When URhIn4Ga (P4/mmm) is calculated with r²SCAN, the cell volume V (7 atoms) is 155.3 Å³.
When Ti2RuB2 (P4/mbm) is calculated with GGA-PBEsol, the volume of the unit cell (Z = 2) is 106.9 Å³ and the volume per atom is 10.69 Å³.